Computed values

Cs4Re6(CN)4S9 (space group P-1) | r2SCAN+rVV10 | volume 24.5 Å³ per atom
(10-1) mullite-type Al8O5(BO4)(BO3)3 surface, terminated by 4 O, with Al, a half layer of Al2O2B4 and O beneath, from the bulk band edges | r²SCAN | surface ionization energy 8.90 eV
Rb3Ag2HgCl9 (space group P-3m1, trigonal) | r2SCAN+rVV10 | width of hyperbolic range 0.00 eV | mean interband ε2 from 800 to 2500 nm 4.9
Mg3N6Te2 (space group C2/m, monoclinic) | HSE | bulk modulus in HSE06 141 GPa | shear modulus in HSE06 104 GPa | Young's modulus in HSE06 250 GPa
La2GeTaN5 (space group Cmc21, orthorhombic) | r²SCAN | quadrupole coupling size (Ta) 894 MHz | highest NQR line (Ta) 180 MHz
Cs2CrPu2Se6 (space group C2/m, monoclinic) | r2SCAN+rVV10 | states at the Fermi level 0.62 per eV per atom
GdSbSe (space group P4/nmm) | r2SCAN+rVV10 | nearest neighbours (Sb–Sb) 2.93 Å | nearest neighbours (Gd–Se) 2.94 Å
Mg2Cd3TeS4 (space group I-4m2, tetragonal), Li dopant on a Mg site, in the growth that favours it most | r2SCAN+rVV10 with HSE06 band edges | formation energy with Fermi level in mid gap -0.01 eV